Simulation summary

[r2SCAN+U] kaliochalcite (KCu2H3S2O10): volume of the unit cell (Z = 2) = 379.8 Å³, volume per atom = 10.55 Å³
[PET-OMAD-S (machine-learned potential)] K2Mg2SbP (Imma): unit-cell volume = 674.4 Å³, number of formula units Z = 4, volume per atom = 28.10 Å³